First-principles data

AuGeSb (F-43m, cubic); optB88-vdW; conventional cell volume 298.5 Å³; number of atoms in the cell 12; volume per atom 24.87 Å³
Y-Pt-Cu compound YPt2Cu (I4/mmm, tetragonal); MACE-MPA-0 (machine-learned potential); conventional cell volume (8 atoms) 138.7 Å³